When monoclinic SnInI3 (#12) is calculated with r2SCAN, the volume of the unit cell is 838.7 Å³ and the number of atoms in the cell is 20. When Fe4Pt3Au (P4/mmm) is calculated with PBE, the unit cell volume is 114.2 Å³ and the number of atoms in the cell is 8. We ran HSE06 on orthorhombic Li3Cl2At (#44) and found that its conventional cell volume (Z = 2) is 300.1 Å³. When tetragonal AlLiNa2F6 (#142) is calculated with r2SCAN+rVV10, the cell volume V (Z = 16) is 1834 Å³.